Calculated properties

With r²SCAN+rVV10, we obtain for the gallium arsenide GaAs [#58] a total magnetic moment of 0.00 μB per formula unit. With r2SCAN, we obtain for Mn3Ga4 [Immm] (remark: another spin order may be lower) a magnetic moment of 9.34 μB/formula unit. With HISS, we obtain for Fe4Cu5 [I4/mmm] (remark: doubtful: it relaxed to a cell whose proportions differ from the given one's by over 8%; another spin order may be lower) a net magnetic moment of 13.05 μB per formula unit. With r²SCANh, we obtain for CsAuI4O12 [P-1] a total magnetic moment of 0.00 μB/formula unit. With SCAN, we obtain for the manganese selenide MnSe2 [#194] (remark: not the ground state) a net moment of 3.00 μB/formula unit. Calculations on CuSc2TaN4 [Pbcn] with r2SCAN yield a net magnetic moment of 0.00 μB per formula unit. With TM, we obtain for the titanium manganese gallium carbide TiMnGaC [#187] (remark: another spin order may be lower) a net moment per formula unit of 1.34 μB. With LDA, we obtain for Co5Al3 [Im-3m] (remark: another spin order may be lower) a magnetic moment of 2.20 μB/formula unit. With PBEsol+U, we obtain for rhombohedral FeF3 (remark: not the ground state) a total spin moment of 5.0 μB per formula unit. With HSE06, we obtain for VMoO5 [P4/n] (remark: other calculations of this phase find no net moment) a total magnetic moment of 1.00 μB/formula unit. Calculations on Ba2Fe2GeO7 [#4] with r²SCAN+U yield a total spin moment of 0.00 μB per formula unit. Calculations on the Co-Ni compound CoNi4 [#12] with r2SCAN (remark: another spin order may be lower) yield a total spin moment per formula unit of 4.59 μB.